DFT results

Within DFT (r2SCAN), NbCrAlC (space group P6₃mc, No. 186) is found to have an E_above_hull of 135 meV/atom, an atomization energy per atom of 5.58 eV atom⁻¹, a N(E_F) of 0.34 per eV per atom, a band-structure Sommerfeld coefficient γ_band of 3.20 mJ/(mol K²) and a density of 5.76 g/cm³.
Within DFT (r2SCAN), ZrTi₅ (space group Cmmm, No. 65) is found to have an E_above_hull of 101 meV/atom, an atomization energy per atom of 4.75 eV atom⁻¹, a N(E_F) of 1.35 per eV per atom, a band-structure Sommerfeld coefficient γ_band of 19.08 mJ/(mol K²) and a density of 4.98 g/cm³.